DFT results

MgMnO3 (space group R-3) / r2SCAN+U, quasi-harmonic to first order, at constant pressure, with the electrons' part, if any / isobaric heat capacity Cp at 300 K from r2SCAN with a Hubbard U correction: 89.0 J/(mol K)
Cu3MgV4O14 (space group P1) / r2SCAN+U+rVV10, quasi-harmonic to first order, at constant pressure, with the electrons' part, if any / isobaric heat capacity Cp at 300 K from r2SCAN with a Hubbard U correction: 403 J/(mol K)
MnAl2O4 spinel (space group Fd-3m) / r2SCAN+U, quasi-harmonic to first order, at constant pressure, with the electrons' part, if any / isobaric heat capacity Cp at 300 K from r2SCAN with a Hubbard U correction: 121.8 J/(mol K); vs experiment: heat capacity = 30.2 cal/(mol K) (spinel, 298 K)
CaMn3O4 (space group Pm-3m) / r2SCAN+U, quasi-harmonic to first order, at constant pressure, with the electrons' part, if any / isobaric heat capacity Cp at 300 K from r2SCAN with a Hubbard U correction: 176.0 J/(mol K)
La5Mo4O16 (space group P1) / r2SCAN+U, quasi-harmonic to first order, at constant pressure, with the electrons' part, if any / isobaric heat capacity Cp at 300 K from r2SCAN with a Hubbard U correction: 503 J/(mol K)
Ba4Cu2O7 (space group P21/c) / r2SCAN+U, quasi-harmonic to first order, at constant pressure, with the electrons' part, if any / isobaric heat capacity Cp at 300 K from r2SCAN with a Hubbard U correction: 283 J/(mol K)
CaMn2O3 (space group P-3m1) / r2SCAN+U, quasi-harmonic to first order, at constant pressure, with the electrons' part, if any / isobaric heat capacity Cp at 300 K from r2SCAN with a Hubbard U correction: 130.2 J/(mol K)
CaV3O8 (space group P-1) / r2SCAN+U, quasi-harmonic to first order, at constant pressure, with the electrons' part, if any / isobaric heat capacity Cp at 300 K from r2SCAN with a Hubbard U correction: 220 J/(mol K)
Y4Cr2TaSbO14 (space group C2/m) / r2SCAN+U, quasi-harmonic to first order, at constant pressure, with the electrons' part, if any / isobaric heat capacity Cp at 300 K from r2SCAN with a Hubbard U correction: 429 J/(mol K)
CuMn3Br8 (space group C2/m) / r2SCAN+U+rVV10, quasi-harmonic to first order, at constant pressure, with the electrons' part, if any / isobaric heat capacity Cp at 300 K from r2SCAN with a Hubbard U correction: 295 J/(mol K)
Cr2MoO6 (space group P42/mnm) / r2SCAN+U, quasi-harmonic to first order, at constant pressure, with the electrons' part, if any / isobaric heat capacity Cp at 300 K from r2SCAN with a Hubbard U correction: 162.9 J/(mol K)
LTT La2NiO4 / r2SCAN+U, quasi-harmonic to first order, at constant pressure, with the electrons' part, if any / isobaric heat capacity Cp at 300 K from r2SCAN with a Hubbard U correction: 149.8 J/(mol K)
MgNiSiO4 (space group Imma) / r2SCAN+U, quasi-harmonic to first order, at constant pressure, with the electrons' part, if any / isobaric heat capacity Cp at 300 K from r2SCAN with a Hubbard U correction: 119.0 J/(mol K)
Li4MoO5 (space group P-1) / r2SCAN+U, quasi-harmonic to first order, at constant pressure, with the electrons' part, if any / isobaric heat capacity Cp at 300 K from r2SCAN with a Hubbard U correction: 193 J/(mol K)
delafossite CuScO2 (space group R-3m) / r2SCAN+U, quasi-harmonic to first order, at constant pressure, with the electrons' part, if any / isobaric heat capacity Cp at 300 K from r2SCAN with a Hubbard U correction: 78.8 J/(mol K)
Ni15Ti4O24 (space group P-3m1) / r2SCAN+U, quasi-harmonic to first order, at constant pressure, with the electrons' part, if any / isobaric heat capacity Cp at 300 K from r2SCAN with a Hubbard U correction: 830 J/(mol K)
CaCu3O4 (space group Pm-3n) / r2SCAN+U, quasi-harmonic to first order, at constant pressure, with the electrons' part, if any / isobaric heat capacity Cp at 300 K from r2SCAN with a Hubbard U correction: 162.4 J/(mol K)
BaCu3O4 (space group Pm-3n) / r2SCAN+U, quasi-harmonic to first order, at constant pressure, with the electrons' part, if any / isobaric heat capacity Cp at 300 K from r2SCAN with a Hubbard U correction: 177.6 J/(mol K)
MgV4O10 (space group P-1) / r2SCAN+U, quasi-harmonic to first order, at constant pressure, with the electrons' part, if any / isobaric heat capacity Cp at 300 K from r2SCAN with a Hubbard U correction: 270 J/(mol K)
Ni2Mn3O8 (space group C2/m) / r2SCAN+U, quasi-harmonic to first order, at constant pressure, with the electrons' part, if any / isobaric heat capacity Cp at 300 K from r2SCAN with a Hubbard U correction: 233 J/(mol K)
Li2FeScO4 (space group I-4m2) / r2SCAN+U, quasi-harmonic to first order, at constant pressure, with the electrons' part, if any / isobaric heat capacity Cp at 300 K from r2SCAN with a Hubbard U correction: 158.4 J/(mol K)
ilmenite-type MnSnO3 (space group R-3) / r2SCAN+U, quasi-harmonic to first order, at constant pressure, with the electrons' part, if any / isobaric heat capacity Cp at 300 K from r2SCAN with a Hubbard U correction: 99.0 J/(mol K)
Cu2O(SeO3) (space group P213) / r2SCAN+U, quasi-harmonic to first order, at constant pressure, with the electrons' part, if any / isobaric heat capacity Cp at 300 K from r2SCAN with a Hubbard U correction: 135.8 J/(mol K)
Nd2NiMnO6 (space group P21/c) / r2SCAN+U, quasi-harmonic to first order, at constant pressure, with the electrons' part, if any / isobaric heat capacity Cp at 300 K from r2SCAN with a Hubbard U correction: 198 J/(mol K)